1. monoclinic La$_{16}$As$_{2}$O$_{16}$Te$_{3}$Se$_{2}$ (C2/m, #12): r²SCAN+rVV10 total magnetic moment 0.00 μB per formula unit
2. hexagonal CeZn$_{5}$ intermetallic (P6/mmm, #191): DFT-r2SCAN magnetic moment 0.00 μB per formula unit
3. rhombohedral Na$_{2}$RhTeO$_{6}$ (R3, #146): DFT-r2SCAN (remark: the magnetic order is undecided) net moment per formula unit 1.0 μB
4. rhombohedral rubidium lead chromium oxide Rb$_{2}$PbCr$_{2}$O$_{8}$ (R$\bar{3}$m, #166): r²SCAN+rVV10 magnetic moment per formula unit 0.00 μB